monoclinic Ba2BiSbO6, n-type carriers by HSE06 + SOC => highest power factor over relaxation time (with a coefficient of at least 100 microvolt per K, 300 K) 8.9 ×10¹⁰ W/(m K² s)
Co2Ru4Ni6Cu3 (space group C2/m), -1.5% uniaxial deformation along [010] by N12 => net moment 0.1 μB/atom
Cd4Te3Se (space group R3m) by DFT-r2SCAN (remark: signs depend on the cell's orientation) => second-harmonic coefficient (d33) -83.2 pm/V, second-harmonic coefficient (d22) -46.6 pm/V, second-harmonic coefficient (d31) 26.8 pm/V
Na4LiPa3Se8 (space group R-3m) by r2SCAN+rVV10 => site moments (Pa) 1.11 μB
Pd5AuCu8 (space group Amm2) by DFT (LDA) => density of states within about 0.4 eV of the Fermi level 0.417 states/eV per atom
MgHfF6 (space group Fm-3m) by derived from r2SCAN and from the RPA on formation and cohesion (on r2SCAN's orbitals) => excess of the RPA's formation energy over the functional's 0.08 eV per atom
TlFeSe2 (space group C2/m) by r2SCAN+rVV10 => elastic constant (C46) 6.7 GPa
La5MgZn4 (space group P4/mmm) by DFT-r2SCAN => permittivity at 633 nm (ε1) -5.3, permittivity at 633 nm (ε2) 22